DFT results

1. sodium fluoride (space group P6₃/mmc): LDA unit cell volume (Z = 2) 55.97 Å³, volume per atom 13.99 Å³
2. CeS (space group Fm-3m): BEEF-vdW unit cell volume 196.8 Å³, number of atoms in the cell 8, volume per atom 24.60 Å³
3. Sn₄TiS₄Se₆ (space group P3m1): r2SCAN+D3(BJ) unit cell volume (Z = 1) 362.9 Å³
4. ScInO₃ (space group R3c): PBEsol volume of the unit cell (hexagonal axes) 365.9 Å³, number of atoms in the cell 30, volume per atom 12.20 Å³
5. V4OF11 (space group C2): r2SCAN+U cell volume V 395.2 Å³, number of formula units Z 2
6. YFe₂GeC (space group Cmcm): r2SCAN conventional cell volume 283.8 Å³, number of atoms in the cell 20, volume per atom 14.19 Å³
7. GeSSe (space group P6₃mc): r2SCAN+rVV10 volume of the conventional unit cell (Z = 2) 128.2 Å³, volume per atom 21.37 Å³
8. Sm3CSb (space group Pm-3m): PBEsol volume of the unit cell 120.2 Å³, number of formula units Z 1
9. GeNb₃Te₃ (space group P6₃/m): r2SCAN+rVV10 unit cell volume 342.6 Å³, number of formula units Z 2
10. MgHgZnSe₃ (space group P3m1): PBEsol unit cell volume 154.3 Å³, number of atoms in the cell 6
11. MnCo₂Mg₃ (space group P4/mmm): PBEsol unit-cell volume (Z = 1) 85.16 Å³
12. MgSnO2 (space group P4/nmm): LDA unit-cell volume 111.4 Å³, number of atoms in the cell 8, volume per atom 13.93 Å³
13. Nb₄TcSi₃ (space group I4/mcm): r2SCAN volume of the conventional unit cell 495.4 Å³, number of atoms in the cell 32
14. anti-K2NiF4-type Ca₄Bi₂O: r2SCAN+rVV10 cell volume 365.3 Å³, number of atoms in the cell 14
15. Cu2ZnGeS2Se2 (space group P1): PBEsol unit cell volume 158.0 Å³, number of atoms in the cell 8, volume per atom 19.76 Å³
16. Mn2FeNi (space group Pmm2): r2SCAN conventional cell volume 40.88 Å³, number of atoms in the cell 4, volume per atom 10.22 Å³
17. CaGa₇ (space group Fm-3m): PBEsol volume of the conventional unit cell 596.5 Å³, number of formula units Z 4
18. ZrTe2 (space group R-3m): HSE06+D3(BJ) unit cell volume (hexagonal axes, Z = 3) 261.6 Å³
19. CaAgO2 (space group C2/m): r2SCAN unit cell volume (16 atoms) 214.9 Å³
20. Lu₂Po₂Se (space group R-3m): r2SCAN+rVV10 unit cell volume (hexagonal axes) 470.6 Å³, number of formula units Z 3
21. Cs₂Co₃S₄ (space group Ibam): r2SCAN unit cell volume (36 atoms) 884.2 Å³, volume per atom 24.56 Å³
22. Rh₃Cu₆In₂Sn (space group C2/m): PBEsol volume of the conventional unit cell (Z = 2) 335.5 Å³
23. Ba3Sr3GaBiO2 (space group P-4m2): SevenNet-l3i5 (machine-learned potential) conventional cell volume 313.7 Å³, number of formula units Z 1
24. PS₂ (space group P-3m1): optB86b-vdW unit cell volume (Z = 1) 54.39 Å³
25. Al₄PAs₃ (space group Pmm2): GFN1-xTB (tight binding) cell volume (8 atoms) 172.4 Å³, volume per atom 21.55 Å³
26. Li₂SiTeS₂ (space group Cmc2₁): HSE06+D3 volume of the conventional unit cell (Z = 4) 505.7 Å³, volume per atom 21.07 Å³
27. Y₂SiTe (space group I4₁/amd): r2SCAN unit cell volume (16 atoms) 440.5 Å³
28. Hf₂ZrN₄ (space group Pnma): r2SCAN unit cell volume 325.4 Å³, number of formula units Z 4
29. Y₄Si₂SeS (space group R3m): r2SCAN volume of the conventional unit cell (hexagonal axes) 1184 Å³, number of formula units Z 6, volume per atom 24.67 Å³
30. TlInS2-II (space group R-3m): r2SCAN+rVV10 conventional cell volume (hexagonal axes, Z = 3) 285.6 Å³
31. Ta₂In₃ (space group P4/m): PET-OMat-S (machine-learned potential) unit-cell volume (10 atoms) 204.3 Å³, volume per atom 20.43 Å³
32. Ir5RhSi4 (space group C2/m): PBEsol volume of the unit cell 279.0 Å³, number of atoms in the cell 20, volume per atom 13.95 Å³